Computed values

| crystal | space group | method | result |
|---|---|---|---|
| TlPb$_{2}$O$_{2}$Br (010) | Cmcm | HSE06, with the vacuum from r2SCAN+rVV10 | surface ionisation energy calculated with HSE06 4.97 eV; depth of the HSE06 conduction band edge below the vacuum level at the most stable surface 2.09 eV |
| PbIBr (0001) | P$\bar{3}$m1 | HSE06, with the vacuum from r2SCAN+rVV10 | surface ionisation energy calculated with HSE06 6.89 eV; surface electron affinity (EA) from the HSE06 hybrid functional 3.74 eV |
| ThNF (0001) | R$\bar{3}$m | HSE06, with the vacuum from r2SCAN+rVV10 | surface ionisation energy calculated with HSE06 4.64 eV; depth of the HSE06 conduction band edge below the vacuum level at the most stable surface 1.36 eV |
| LiSbTeO$_{6}$ (10$\bar{1}$0) | R3 | HSE06, with the vacuum from r2SCAN+rVV10 | surface ionisation energy calculated with HSE06 8.81 eV; depth of the HSE06 conduction band edge below the vacuum level at the most stable surface 5.89 eV |